First-principles data

We ran GGA-PBEsol on RuRhAl2 in Fm-3m and found that its conventional cell volume is 209.6 Å³ and its number of formula units Z is 4.
When hexagonal Laves phase Fe2Hf is calculated with r²SCAN, the volume of the conventional unit cell is 174.3 Å³, the number of atoms in the cell is 12 and the volume per atom is 14.52 Å³.
When Pt2YLa in Amm2 is calculated with HISS, the conventional cell volume is 190.3 Å³ and the number of formula units Z is 2.
When NbGaPb2O6 in I4/m is calculated with LDA, the volume of the conventional unit cell (Z = 2) is 242.0 Å³.
When LuHCl in R-3m is calculated with vdW-DF3-opt2, the unit cell volume (hexagonal axes) is 302.8 Å³ and the number of formula units Z is 6.
We ran r²SCAN on Al8Co4Zr in I4/mmm and found that its conventional cell volume (Z = 2) is 351.8 Å³.
When Cu2BaSiTe4 in I222 is calculated with r2SCAN+rVV10, the volume of the unit cell (Z = 2) is 489.0 Å³.
We ran r²SCAN on Ni2Ca3Se2 in R-3m and found that its volume of the unit cell (hexagonal axes) is 466.2 Å³ and its number of formula units Z is 3.
We ran PET-OMAD-S (machine-learned potential) on ZnBeGe2As4 in I-42m and found that its unit cell volume (16 atoms) is 335.0 Å³.
When C12O12Ru4S4 in I-43m is calculated with LDA, the unit cell volume (64 atoms) is 940.6 Å³.
We ran HSE on hexagonal FeInO3 in P63/mmc and found that its unit cell volume is 117.3 Å³ and its number of formula units Z is 2.
When ZrGe3O8 in Cmmm is calculated with LDA, the unit cell volume (24 atoms) is 240.0 Å³.